First-principles data

- monoclinic Zn2As3Br (C2/c): HSE06 hybrid DFT volume of the conventional unit cell (Z = 4) 552.0 Å³
- AlZrTaO6 (P42nm): DFT (PBEsol) volume of the conventional unit cell 199.3 Å³, number of atoms in the cell 18